According to r2SCAN, La3ZrN4 (#217) has a heat of formation of -1.61 eV atom⁻¹. At the r²SCAN+rVV10 level, Si23.9Al7.4B3.9O64.8 glass (remark: a learned potential made the glass) shows an electronic dielectric constant εel of 2.21 and a static dielectric constant of 4.23. According to r²SCAN with HSE06 band edges, Fe on Sb's site in LaPdSbO6 (P312) has a zero-phonon line for hole capture in charge state -1 of 2.33 eV, a Franck–Condon shift for hole capture at charge -1 of 0.45 eV, a mean phonon energy ħω for hole capture at q = -1 of 56 meV, a Huang–Rhys factor (lower bound) for hole capture in the -1 charge state of 8.0 and a PL band maximum ħω_max for radiative capture of a VBM hole in charge state -1 of 1.89 eV. At the r2SCAN level, La2Cu3AuGe4 (#115) shows a rigidity modulus of 47.2 GPa, a Young's modulus (Y) of 123 GPa, a Poisson's ratio σ of 0.30, a density ρ of 8.44 g/cc, a bulk modulus (K) of 102 GPa and an elastic anisotropy index Aᵁ of 0.29. At the r²SCAN+rVV10 level, C14H12B2O4 (#14) shows a mean atoms-in-molecules (AIM) charge on C of -0.14 e, a mean atoms-in-molecules (AIM) charge on H of 0.26 e, a mean atoms-in-molecules (AIM) charge on B of 2.30 e and a mean atoms-in-molecules (AIM) charge on O of -1.45 e. At the r2SCAN level, CrZn3 (#63) shows an electric field gradient (EFG) Vzz at chromium nuclei of 0.35 ×10²¹ V/m², an asymmetry parameter η of the Cr EFG tensor of 0.65, an absolute value of the nuclear quadrupole coupling constant of chromium of 1.26 MHz and a highest Cr NQR frequency of 0.672 MHz. According to SevenNet-0 (machine-learned potential), Ir10NiPt (#139) has a heat of formation of 0.02 eV atom⁻¹. According to r2SCAN, NdHO (#129) has a rigidity modulus of 61.1 GPa, a Young's modulus (Y) of 155 GPa, a Poisson's ratio σ of 0.27, a density ρ of 6.17 g/cc, a bulk modulus (K) of 113 GPa and an elastic anisotropy index Aᵁ of 0.01. According to PBEsol, CsNdSe2 (#166) has a volume of 33.2 Å3/atom. According to r2SCAN, Bi2HgNpO8 (#65) has a N(EF) with SOC of 0.16 per eV per atom. At the r2SCAN level, Hf3O (#167) shows a Fermi-level density of states of 0.25 per eV per atom. According to r2SCAN, Sr3Al2Sn2 (#71) has a real relative permittivity (n² − k²) at 633 nm of 11 and an imaginary relative permittivity (2nk) at 633 nm of 16. According to r2SCAN, Sc2Mg3Ag4 (#164) has a Sc 3d PDOS per atom integrated over occupied states of 2.0, a centroid of the occupied Sc 3d PDOS (EF = 0) of -1.62 eV, an Ag 4d PDOS per atom integrated over occupied states of 9.8 and a centroid of the occupied Ag 4d PDOS (EF = 0) of -5.30 eV. At the r2SCAN level, AlMo2N5 (#2) shows a volume of 13.7 Å3/atom. At the r2SCAN level, TmNi2B2C (#139) shows a volume of 10.5 Å3/atom. According to HSE06, HfZr2Fe4As4 (#6) has a calculated Eg of 0.00 eV. According to HSE06, electrons as charge carriers in SmBi (#225) has an absolute Seebeck coefficient S(T = 300 K) at doping level N = 1e+18 cm⁻³ of -4 uV/K, an absolute Seebeck coefficient S(T = 300 K) at doping level N = 1e+19 cm⁻³ of -4 uV/K, an absolute Seebeck coefficient S(T = 300 K) at doping level N = 1e+20 cm⁻³ of -5 uV/K and an absolute Seebeck coefficient S(T = 300 K) at doping level N = 1e+21 cm⁻³ of -8 uV/K. At the r2SCAN level, CaFe5As3 (#11) shows a second-order elastic constant C11 of 170 GPa, a second-order elastic constant C12 of 89.7 GPa, a second-order elastic constant C13 of 61.6 GPa, a second-order elastic constant C22 of 162 GPa, a second-order elastic constant C23 of 74.2 GPa and a second-order elastic constant C33 of 157 GPa. At the TM level, ZrRh2Li (#123) shows a volume of 14.8 Å3/atom. At the HSE06 level, C on Si's site next to P on Si's site in 3C-SiC (F-43m) shows a total magnetic moment in charge state +1 of 0 μ_B. At the r²SCAN+rVV10 level, LaAc5P6 (#12) shows a distance between the nearest lanthanum and phosphorus atoms of 3.08 Å and a distance between the nearest actinium and phosphorus atoms of 3.12 Å. According to HSE06, the DyPS4 (213) surface (#142) (terminated by S (out of PS) over 2 S, S, 2 S, 2 Dy, P (out of PS) and P3S3, from the bulk band edges) (remark: 4f levels left out) has a VBM depth below vacuum of 7.15 eV. According to r2SCAN, ScPd2Cd (#225) has an imaginary part of the dielectric constant due to interband transitions at 3 eV of 11 and an imaginary part of the dielectric constant due to interband transitions at 5 eV of 8.6. At the r²SCAN+rVV10 level, C16H12FIO2S (P-1) shows a C 2p PDOS per atom integrated over occupied states of 2.7, an occupied C 2p band center relative to the valence band maximum of -4.89 eV, a H 1s PDOS per atom integrated over occupied states of 0.6, an occupied H 1s band center relative to the valence band maximum of -5.47 eV, an O 2p PDOS per atom integrated over occupied states of 4.4 and an occupied O 2p band center relative to the valence band maximum of -4.09 eV. At the r2SCAN level, Gd3Lu5O12 (#1) shows a net magnetization of 0.35 μB per atom. According to a learned potential, on slabs that it relaxed and DFT didn't, GdScTeO6 (#150) has a ⟨γ⟩_Wulff (MLIP-relaxed slabs, not DFT-relaxed) of 1.49 J m-2, a percentage area of the dominant form in the equilibrium habit, from slabs optimised with a machine-learned interatomic potential and not DFT of 59 %, an equilibrium morphology flatness from MLFF-optimised slabs without DFT re-optimisation of 1.05, a Wulff shape elongation (MLIP-relaxed slabs, no DFT relaxation) of 1 and a sphericity Ψ of the Wulff construction from slabs optimized with a machine-learned interatomic potential and not with DFT of 0.95. At the HSE06 level, CsK2HgCl5 (Immm) shows a calculated smallest valence-to-conduction band separation at the same k-point of 3.57 eV, a calculated electronic band gap Eg with SOC included of 3.16 eV and a calculated SOC-corrected minimum direct gap of 3.55 eV. According to r2SCAN, Mg2Cu (#140) has a bulk modulus of 60 GPa. At the r2SCAN level, Ag12AlSn3 (#123) shows an electric field gradient (EFG) Vzz at aluminum nuclei of -0.12 ×10²¹ V/m², an asymmetry parameter η of the Al EFG tensor of 0.00, an absolute value of the nuclear quadrupole coupling constant of aluminum of 0.424 MHz and a highest Al NQR frequency of 0.127 MHz. According to r²SCAN with HSE06 band edges, interstitial O in SrSeO3 (P21/m) has an unpaired-spin count for q = +2 of 2, an unpaired-spin count for q = +1 of 1, an unpaired-spin count for q = 0 of 0.00, an unpaired-spin count for q = -1 of 1 and an unpaired-spin count for q = -2 of 0.00. According to PBEsol+DMFT, YPd2Al (#194) has a largest persistent d-electron local moment in the paramagnet of 0.013 μ_B, a largest instantaneous d-shell magnetic moment of 0.719 μ_B and a QP mass enhancement of 1.006. According to HSE06, interstitial Bi in rhombohedral Bi2Se3 (R-3m) (remark: further charges may be stable) has a (3+/2+) level relative to the valence band maximum of 0.78 eV, a (3+/2+) level's depth below the conduction band minimum of 0.01 eV, a (2+/+) level relative to the valence band maximum of 0.79 eV, a (2+/+) level's depth below the conduction band minimum of 0.00 eV, a (+/0) level relative to the valence band maximum of 0.79 eV and a (+/0) level's depth below the conduction band minimum of 0.00 eV.